Calculations on the point defect C_P in rhombohedral Na4HgP2 (sodium mercury phosphide) [R-3m] (growth conditions most conducive to defect formation) with r2SCAN+rVV10 with HSE06 band edges yield a formation energy with Fermi level in mid gap of 3.86 eV.
Calculations on orthorhombic Hf2ZrN (hafnium zirconium nitride) [Cmmm] (-1.2% [010] uniaxial strain) with MACE-MPA-0 (machine-learned potential) yield a lowest optical phonon at the zone centre (negative if imaginary) of 70.44 cm⁻¹.
Calculations on shandite-type Co3InSnS2 with DFT-r2SCAN yield a band gap's slope at 300 K of -0.12 meV/K, a band gap's zero point shift of -25 meV, a band gap's shift at 300 K of -50 meV, a band gap's change from 0 to 300 K of -25 meV and a mean electronic permittivity of 30.40.
With PBEsol+DMFT, we obtain for hexagonal Fe-Ir compound Fe3Ir [P63/mmc] ((0001) plane strained biaxially by +3%) a largest lasting moment of a d shell in the paramagnet of 0.551 μB, a largest instantaneous moment of a d shell of 1.959 μB and a mass enhancement of the quasiparticles of 1.676.
With DFT-PBEsol, we obtain for monoclinic CsRb2Ir3S6 (cesium rubidium iridium sulfide) [Cm] a lowest optical phonon at the zone centre (negative if imaginary) of 73.21 cm⁻¹.
Calculations on monoclinic La3AgO6 (lanthanum silver oxide) [P2/m] with DFT-r2SCAN yield a mean longitudinal polar phonon of 52 meV.
Calculations on tetragonal Hf-Zr-Rh-Zn compound HfZrRh4Zn2 [P4/mmm] with DFT-r2SCAN yield a resistivity times mean free path along worst axis of 35.7 ×10⁻¹⁶ Ω m².
Calculations on SnNTe [P21/c] with r2SCAN+rVV10 yield a density of 4.48 g/cm³.
With r2SCAN+rVV10, we obtain for Fm-3m Ag(111) on Pmmn Ag3Sn(100) a work of separation of 2.10 J/m², a shortest distance across of 2.89 Å and a contact potential of -0.27 eV.
Calculations on Sr2Pt4AgAs3 [P-4m2] with DFT-PBEsol (remark: doubtful) yield a density of states within about 0.2 eV of the Fermi level of 0.482 states/eV per atom.
With DFT-r2SCAN, we obtain for monoclinic Ba-Ca-Ga compound Ba5CaGa4 [C2/m] a resistivity times mean free path along worst axis of 427 ×10⁻¹⁶ Ω m².
With r2SCAN+rVV10 with HSE06 band edges, we obtain for F on Te's site in SrLaSbTe [R3m] (in the growth that favours it most) a formation energy with Fermi level at valence band top (charge +1) of 0.38 eV and a formation energy with Fermi level at valence band top (charge 0) of 1.28 eV.
Calculations on TiV3B4 [Pmm2] with DFT-r2SCAN yield an interband ε2 (0.5 eV) of 47, an interband ε2 (0.75 eV) of 44, an interband ε2 (1 eV) of 38, an interband ε2 (1.25 eV) of 31, an interband ε2 (1.5 eV) of 26 and an interband ε2 (2 eV) of 20.
Calculations on Pd2AgAl [P4/mmm] with DFT-r2SCAN yield a bulk modulus of 147 GPa.
Calculations on rhombohedral Cu2MnCr3Se8 (copper manganese chromium selenide) [R-3m] with DFT-r2SCAN yield a rms displacement at 298 K (Cu, c) of 0.097 Å, a rms displacement at 298 K (Cu, perpendicular to c) of 0.102 Å, a rms displacement at 298 K (Mn, c) of 0.085 Å, a rms displacement at 298 K (Mn, perpendicular to c) of 0.086 Å, a rms displacement at 298 K (Cr, c) of 0.086 Å and a rms displacement at 298 K (Cr, perpendicular to c) of 0.085 Å.
Calculations on tetragonal Ba-La-Mg-Rh compound BaLaMg2Rh [P4/mmm] with DFT-r2SCAN (remark: metallic, and in good metals electrons carry most of the heat) yield a bulk over shear modulus of 1.85, a longitudinal sound speed of 3.85 km/s, a transverse sound speed of 2.16 km/s, a mean sound speed of 2.40 km/s, a Debye temperature of 229 K and a minimum lattice thermal conductivity of 0.47 W/(m K).